DFT results

At the r2SCAN meta-GGA level, MgBe2Sb2 (P-3m1) shows a ρ_calc of 4.68 g/cm3 and a Fermi-level density of states of 0.044 per eV per atom.